DFT results

| crystal | space group | system | functional | remark | result | experiment |
|---|---|---|---|---|---|---|
| In<sub>2</sub>BaSi<sub>3</sub>O<sub>10</sub> | P2<sub>1</sub>/m | - | r2SCAN shifted to the HSE06 gap | - | onset of direct absorption at 1 per μm 5.29 eV; calculated onset above band gap 0.38 eV; onset of direct absorption at 10 per μm 6.30 eV; direct absorption at 589 nm 0.00 per μm; efficiency of an ideal solar cell 0.5 μm thick by direct absorption 0.0 % | - |
| Bi<sub>2</sub>Sr<sub>4</sub>S | Cmce | conduction electrons | HSE06 + SOC | - | Seebeck coefficient at 600 K (doping 1e+18 per cm³) -302 μV/K; Seebeck coefficient at 600 K (doping 1e+19 per cm³) -136 μV/K; Seebeck coefficient at 600 K (doping 1e+20 per cm³) -63 μV/K | - |
| CdI2-type SiS<sub>2</sub> | - | two-dimensional crystal, 1-layer-thick film | r2SCAN+D3(BJ) | - | cleavage energy 0.32 J/m² | - |
| PtPdRu<sub>8</sub>(0001) surface | R3m | - | RPBE | - | adsorption energy of H by RPBE -0.17 eV | - |
| Ni<sub>9</sub>TaY<sub>2</sub> | P4/mmm | - | r²SCAN | - | field gradient Vzz (Y) -0.74 ×10²¹ V/m²; field gradient's asymmetry (Y) 0.00; field gradient Vzz (Ta) -3.31 ×10²¹ V/m²; field gradient's asymmetry (Ta) 0.00; quadrupole coupling size (Ta) 254 MHz; highest NQR line (Ta) 54.4 MHz | - |
| YKTe<sub>2</sub> | R-3m | - | diffusion Monte Carlo on cohesion (with LDA's fixed nodes) | - | cohesive energy by diffusion Monte Carlo 4.28 eV per atom | - |
| SnGe<sub>8</sub>Si<sub>3</sub> | P3m1 | - | LDA | - | energy of formation 0.06 eV per atom | - |
| BaZn2Sb2 | Pnma | (001) surface, ending in Sb over Zn | r2SCAN+rVV10 | - | outer atoms move out from slab middle (Sb) 0.12 Å | - |
| AlNaRb<sub>2</sub>Sb<sub>2</sub> | Ibam | 121Sb nuclear gamma resonance (NGR) spectrum | r2SCAN+rVV10 | - | isomer shift against InSb (Sb) 1.00 mm/s; quadrupole coupling (Sb) 6.66 mm/s; field gradient Vzz (Sb) -15.2 ×10²¹ V/m²; field gradient's asymmetry (Sb) 0.20 | - |
| Zn<sub>5</sub>Se<sub>3</sub>Te<sub>2</sub>(11-20) surface | R3m | 4.1 Å thick film | r2SCAN+SOC | doubtful: it includes the strain energy of another functional's geometry | surface energy 0.27 J/m² | - |
| R-3 CaSnO<sub>3</sub>(10-14)/F-43m GaAs(110) heterojunction | - | - | r2SCAN+rVV10 with HSE06 band edges | - | valence offset (film less substrate) -3.29 eV; conduction offset (film less substrate) 0.210 eV | - |
| bcc Ag | - | - | r2SCAN+rVV10 | - | mean surface energy of the equilibrium shape 1.23 J/m²; flatness of the equilibrium shape 1; elongation of the equilibrium shape 1; sphericity of the equilibrium shape 0.97; formation energy of a 5 nm particle 0.198 eV per atom | Ag (Fm-3m): mean surface energy 1.14 J/m² |
| Ti<sub>3</sub>Se<sub>4</sub> | P6<sub>3</sub>/m | - | r²SCAN | metallic, and in good metals electrons carry most of the heat | electronic thermal conductivity by Wiedemann Franz at 300 K (PBEsol) 12 W/(m K); bulk over shear modulus 1.37; longitudinal sound speed 4.72 km/s; transverse sound speed 2.87 km/s; mean sound speed 3.17 km/s; Debye temperature 338 K; minimum lattice thermal conductivity 0.75 W/(m K) | - |
| Zn<sub>2</sub>AuAg | Fm-3m | - | r²SCAN | - | resistivity at 300 K 6.6 μΩ cm | - |
| C6H3Cl2OTl | P21/c | H vacancy, site 4e at 0.14 0.68 0.57, in equilibrium with the phases into which the crystal would decompose | r2SCAN+rVV10 with HSE06 band edges | - | formation energy with Fermi level at valence band top (charge 0) 2.05 eV; formation energy with Fermi level at valence band top (charge -1) 3.56 eV | - |
| Cd2Sn2S3Te | Amm2 | - | r2SCAN+rVV10 | doubtful: it relaxed to a cell whose proportions differ from the given one's by over 8% | lowest optical phonon at the zone centre (negative if imaginary) -35.48 cm⁻¹ | - |
| Li<sub>2</sub>RbCsSSe | Amm2 | - | HSE | - | calculated band gap 2.78 eV | - |
| Cu<sub>4</sub>Si | Cmmm | - | PET-MAD-S 1.6 (machine-learned potential) | - | lowest optical phonon at the zone centre (negative if imaginary) 74.92 cm⁻¹ | - |
| P-43m Cu3TaTe4(100) on Fm-3m KH(100) | - | - | r2SCAN+rVV10 | - | shortest distance across 1.56 Å | - |
| Mg<sub>2</sub>SeS | I-42d | - | r²SCAN | - | energy of formation -1.55 eV per atom | - |
| CaPb2Cl6 | P42/mnm | - | r2SCAN+rVV10 | - | mean electron mass 2.20 electron masses | - |
| Ca3Pd2In3Ge | P-62m | - | r²SCAN | - | quadrupole coupling size (Pd) 191 MHz; highest NQR line (Pd) 57.2 MHz; field gradient Vzz (In) -11.0 ×10²¹ V/m²; field gradient's asymmetry (In) 0.63; quadrupole coupling size (In) 206 MHz; highest NQR line (In) 33.2 MHz | - |
| Mo<sub>2</sub>Dy<sub>2</sub>O<sub>7</sub> | Fd-3m | u: 3.3, double counting: following, bands: pbesol, kelvin: 600 | PBEsol+DMFT at 600 K with U = 3.3 eV | 4f levels left out | magnetic ions' share of the states at the poorer edge of the gap by DMFT, taken as 0 if there is no gap or a wide band sets it 0.00 % | - |
| C2/m TaAs2(10-1) on P-6m2 TaN(11-20) | - | - | r2SCAN+rVV10 | - | work of separation 1.96 J/m²; shortest distance across 2.03 Å; contact potential 0.32 eV | - |
| Os<sub>5</sub>Ti<sub>3</sub>Ge<sub>2</sub> | R-3m | O at an interstitial site (O<sub>i</sub>) | r²SCAN | - | volume that one added O atom takes up 10.0 Å³; change of the cell's net moment with one O atom added 0.00 μB | - |
| In<sub>5</sub>CuSe<sub>4</sub>S<sub>4</sub> | P-42m | at a temperature of 600 K | r2SCAN+rVV10 | - | lattice thermal conductivity 1.6 W/(m K); isotopically pure lattice thermal conductivity 1.6 W/(m K); lattice thermal conductivity in 100 nm grains 1.2 W/(m K); lattice thermal diffusivity 1.0 mm²/s; isochoric heat capacity 1.58 MJ/(m³ K); heat capacity weighted anharmonic linewidth percent of frequency 4.1 | - |
| PuAc<sub>2</sub>Rb<sub>3</sub>Se<sub>6</sub> | C2/m | - | r2SCAN+rVV10 | - | energy above hull 7 meV/atom; cohesive energy 4.50 eV/atom; density 5.72 g/cm³; formation energy with spin-orbit coupling -1.986 eV/atom | - |
| Ta<sub>3</sub>Sn/N-terminated diamond(110) interface | - | - | r2SCAN with HSE06 band edges | this method failed its lab check | electron barrier 2.75 eV; hole barrier 2.54 eV | - |
| BiNiSr<sub>2</sub>N | P4/mmm | - | r²SCAN | - | reflectance (450 nm) 36 %; reflectance (550 nm) 47 %; reflectance (633 nm) 48 %; reflectance (650 nm) 49 % | - |
| BiGaInCa | Pmmm | - | r2SCAN+rVV10 | - | states at the Fermi level per eV per atom of its element (Bi 6p) 0.28 | - |
| ZnMgS<sub>2</sub> | P-4m2 | H at an interstitial site (H<sub>i</sub>), at the allowed chemical potentials that minimize its formation energy | r2SCAN with HSE06 band edges | - | formation energy with Fermi level at valence band top (charge +1) -0.11 eV; formation energy with Fermi level at valence band top (charge -1) 4.57 eV | - |
| Zn<sub>3</sub>Rh<sub>4</sub>Ti<sub>2</sub> | P-3m1 | - | r²SCAN | - | mean Bader charge (Ti) 1.51 e; mean Bader charge (Rh) -0.90 e; mean Bader charge (Zn) 0.20 e | - |